Simulation summary

- KLaPdO3 (C2/m): MACE-MPA-0 (machine-learned potential) volume of the unit cell (24 atoms) 402.9 Å³, volume per atom 16.79 Å³
- zinc-blende copper(I) chloride: revPBE volume of the unit cell (8 atoms) 167.3 Å³
- tetragonal Cd1 Hg1 Te2 (I-42d, no. 122): r2SCAN volume of the unit cell 565.9 Å³, number of formula units Z 4
- MgCdZnSe3 (P63mc): HSE06 volume of the unit cell 313.4 Å³, number of formula units Z 2, volume per atom 26.11 Å³
- tetragonal Mg1 Mo2 Si2 (P4/mbm, no. 127): PET-OMAD-S (machine-learned potential) volume of the unit cell (Z = 2) 144.3 Å³
- K2NiF4-type Ba2ZrO4: r2SCAN+rVV10 volume of the unit cell (Z = 2) 234.8 Å³
- hexagonal Al1 Ga1 Y1 (P6_3/mmc, no. 194): r2SCAN volume of the unit cell (Z = 4) 248.2 Å³
- tetragonal CaH2 (calcium hydride) (P4_2/mnm, no. 136): LDA volume of the unit cell (6 atoms) 87.37 Å³
- monoclinic Al2 O5 Sn1 (C2/c, no. 15): r2SCAN volume of the unit cell 319.7 Å³, number of formula units Z 4
- rhombohedral Al1 F3 O3 W1 (R3, no. 146): r2SCAN volume of the unit cell (hexagonal axes, Z = 3) 301.9 Å³, volume per atom 12.58 Å³
- rhombohedral K1 Li6 O6 Sb1 (R-3m, no. 166): PBE volume of the unit cell (hexagonal axes, 42 atoms) 435.1 Å³
- tetragonal Au1 Sb1 Sr2 (P4/mmm, no. 123): AM05 volume of the unit cell (4 atoms) 119.1 Å³, volume per atom 29.78 Å³
- tetragonal Pd8 S1 Te1 (P-4, no. 81): PET-OMAD-S (machine-learned potential) volume of the unit cell 157.0 Å³, number of formula units Z 1
- cubic Ba1 H6 Ir1 Na1 (F-43m, no. 216): PBEsol volume of the unit cell (36 atoms) 458.3 Å³
- tetragonal Cr2 Ge1 Mn1 (P4/nmm, no. 129): r2SCAN volume of the unit cell (16 atoms) 248.2 Å³
- orthorhombic Ge1 O4 Si1 (C222_1, no. 20): LDA volume of the unit cell 317.0 Å³, number of atoms in the cell 24
- tetragonal Cs1 K1 Na2 Se2 (P-4m2, no. 115): PBEsol+D3 volume of the unit cell (6 atoms) 208.1 Å³
- Y6MgZn3Ga2 (Cm): SevenNet-l3i5 (machine-learned potential) volume of the unit cell 565.0 Å³, number of atoms in the cell 24
- orthorhombic La4 Ru1 Zn3 (Pmm2, no. 25): HSEsol volume of the unit cell (Z = 1) 205.8 Å³, volume per atom 25.72 Å³
- cubic C1 Rh3 Y1 (Pm-3m, no. 221): MS2 volume of the unit cell 71.15 Å³, number of atoms in the cell 5
- tetragonal Fe1 O2 Zn1 (P4mm, no. 99): rVV10 volume of the unit cell 44.11 Å³, number of atoms in the cell 4
- rhombohedral Cd1 S2 Zn1 (R3m, no. 160): Stillinger-Weber (force field) volume of the unit cell (hexagonal axes) 531.5 Å³, number of formula units Z 6, volume per atom 22.14 Å³
- tetragonal Ga1 La1 O2 S1 (P4mm, no. 99): rVV10 volume of the unit cell 87.38 Å³, number of formula units Z 1
- Pt4AlGa7 (P-43m): r2SCAN volume of the unit cell 208.1 Å³, number of formula units Z 1, volume per atom 17.34 Å³